DFT results

Crystal & Symmetry & Case & Method & Result & measured \\
\hline
LiBeAs & R3m & - & HSE & theoretical minimum vertical gap between the valence and conduction bands 2.66 eV & - \\
CsTlTe$_{2}$ & No. 119 & - & HSE & theoretical minimum vertical gap between the valence and conduction bands 0.73 eV & - \\
Na$_{2}$ZnSiO$_{4}$ & No. 7 & - & HSE & theoretical minimum vertical gap between the valence and conduction bands 5.37 eV & - \\
BaSn$_{3}$S$_{4}$ & No. 160 & - & HSE & theoretical minimum vertical gap between the valence and conduction bands 0.62 eV & - \\
HeCoF3 & P4/mbm & - & HSE & theoretical minimum vertical gap between the valence and conduction bands 4.17 eV; density 3.56 g cm⁻³ & - \\
CsKMg2F6 & P-6m2 & - & HSE & theoretical minimum vertical gap between the valence and conduction bands 8.79 eV & - \\
TiSbI$_{3}$Cl$_{4}$ & No. 147 & - & HSE & theoretical minimum vertical gap between the valence and conduction bands 2.36 eV & - \\
K$_{2}$Sr$_{2}$ThO$_{5}$ & No. 12 & - & HSE & theoretical minimum vertical gap between the valence and conduction bands 5.17 eV & - \\
Na$_{2}$AuAs & No. 63 & - & r2SCAN+rVV10 & theoretical minimum vertical gap between the valence and conduction bands 0.59 eV & - \\
KSr$_{3}$SiCl$_{3}$ & No. 221 & - & HSE & theoretical minimum vertical gap between the valence and conduction bands 0.60 eV & - \\
β-TeI & C2/m & - & HSE & theoretical minimum vertical gap between the valence and conduction bands 1.49 eV & TeI (α, P-1): optical gap = 1.32 eV (optical) \\
HgWO$_{4}$ & No. 13 & - & HSE & theoretical minimum vertical gap between the valence and conduction bands 3.69 eV & - \\
LiGdW$_{2}$O$_{8}$ & No. 13 & - & HSE & theoretical minimum vertical gap between the valence and conduction bands 5.31 eV; density 7.30 g cm⁻³ & - \\
Cs$_{2}$Sr$_{2}$BiAs & No. 99 & - & HSE & theoretical minimum vertical gap between the valence and conduction bands 1.53 eV & - \\
KLa2TaO6 & P21/c & - & r²SCAN & theoretical minimum vertical gap between the valence and conduction bands 4.75 eV & - \\
TlBi$_{2}$O$_{4}$Br & No. 123 & - & r2SCANh & theoretical minimum vertical gap between the valence and conduction bands 3.09 eV & - \\
BaAgP & No. 109 & - & HSE & theoretical minimum vertical gap between the valence and conduction bands 0.84 eV & - \\
RbTlCl$_{2}$F$_{2}$ & No. 63 & - & HSEsol & theoretical minimum vertical gap between the valence and conduction bands 3.83 eV; density 4.38 g cm⁻³; energy above the lowest-energy combination of other phases -11 meV/atom & - \\
paraelectric Sn$_{2}$P$_{2}$Se$_{6}$ & - & - & HSE06+D3 & theoretical minimum vertical gap between the valence and conduction bands 1.72 eV; density 5.37 g cm⁻³; energy above the lowest-energy combination of other phases -3 meV/atom & band gap = 1.73 eV (single crystal), density = 5.056 g/cm³ (single crystal, calculated from X-ray cell) \\
WF$_{3}$ & No. 148 & - & r2SCAN+U & theoretical minimum vertical gap between the valence and conduction bands 3.95 eV & - \\
half-Heusler LiMgBi & No. 216 & - & HSE & theoretical minimum vertical gap between the valence and conduction bands 1.09 eV; density 5.15 g cm⁻³ & band gap = 0.4 eV (antifluorite type) \\
RbFe$_{4}$S$_{5}$ & No. 12 & - & r²SCAN & theoretical minimum vertical gap between the valence and conduction bands 0.90 eV & - \\
CsHfIO$_{6}$ & No. 149 & - & HSE & theoretical minimum vertical gap between the valence and conduction bands 4.00 eV & - \\
ZrNI & R-3m & - & HSE & theoretical minimum vertical gap between the valence and conduction bands 2.72 eV & - \\
Rb$_{2}$MgBr$_{2}$Cl$_{2}$ & No. 139 & - & r2SCAN+rVV10 & theoretical minimum vertical gap between the valence and conduction bands 5.23 eV & - \\
TlGaS2 & I4/mcm & - & HSE & theoretical minimum vertical gap between the valence and conduction bands 1.24 eV & TlGaS2 (monoclinic, C2/c): smallest direct gap = 2.62 eV (single crystal, low temperature, exciton peak plus estimated exciton binding energy, exciton absorption) \\
MoBr3 & P63/mcm & - & r2SCAN+U & theoretical minimum vertical gap between the valence and conduction bands 3.44 eV & - \\
AuScSe$_{2}$ & No. 166 & - & HSE & theoretical minimum vertical gap between the valence and conduction bands 2.22 eV; theoretical band gap in the presence of spin-orbit coupling 1.33 eV & - \\
PbLaO$_{2}$Br & No. 63 & - & HSE & theoretical minimum vertical gap between the valence and conduction bands 4.54 eV & - \\
LiAgAs$_{2}$Te$_{4}$ & No. 8 & - & HSE & theoretical minimum vertical gap between the valence and conduction bands 0.30 eV & - \\
Zn2BeWN4 & Pc & - & HSE & theoretical minimum vertical gap between the valence and conduction bands 4.14 eV; theoretical band gap in the presence of spin-orbit coupling 3.94 eV & - \\
RhNbO4 & C2/m & no spin & r²SCAN & theoretical minimum vertical gap between the valence and conduction bands 0.24 eV & - \\